Calculated properties

Heusler MgNi2Sn | LAK | theoretical band-gap energy 0.00 eV
orthorhombic Tl2Pd3S4 [No. 70], temperature: 300 | Boltzmann equation in PET-MAD, on a structure that the potential relaxed and DFT didn't | MLIP-BTE ⟨κ_lat⟩ at 300 K 1.12 W m⁻¹ K⁻¹ | lattice contribution to the thermal conductivity at 300 K, maximum over all directions (Boltzmann transport, machine-learnt potential) 1.58 W m⁻¹ K⁻¹ | smallest principal value of the MLIP-based BTE lattice thermal conductivity tensor at 300 K 0.27 W m⁻¹ K⁻¹ | MLIP-based Boltzmann-transport lattice thermal conductivity anisotropy (highest/lowest direction) at 300 K 5.87 | average lattice thermal conductivity without isotope scattering at 300 K from the Boltzmann transport equation with a machine-learned interatomic potential 1.17 W m⁻¹ K⁻¹ | mean relative phonon linewidth at 300 K (BTE, machine-learning potential) 5.5 %